First-principles data

At the Meep, on r2SCAN level, Ca$_{3}$Y$_{3}$Bi$_{2}$Te$_{4}$ (#164) shows a wire-grid polarisation extinction ratio for 248 nm light of 35.8 dB and a transmittance of the wire-grid polariser at a wavelength of 248 nm of 43 %.
At the Meep, on r2SCAN level, La3Ir3O11 (Pn-3) shows a wire-grid polarisation extinction ratio for 248 nm light of 13.8 dB and a transmittance of the wire-grid polariser at a wavelength of 248 nm of 61 %.